| crystal | space group | system | method | result |
|---|---|---|---|---|
| Ca-Ag-Zn compound CaAg6Zn6 | Immm, No. 71 | - | DFT (r2SCAN) | mean Bader effective charge QB of Ca 1.42 e; mean Bader effective charge QB of Ag -0.31 e; mean Bader effective charge QB of Zn 0.07 e |
| potassium lanthanum palladium oxide (KLaPdO3) | C2/m, No. 12 | at T = 300 K | DFT (r2SCAN) | lattice thermal conductivity along the a axis 4.9 W m⁻¹ K⁻¹; κph ∥ b 5.2 W m⁻¹ K⁻¹; κ_lat (c axis) 1.6 W m⁻¹ K⁻¹ |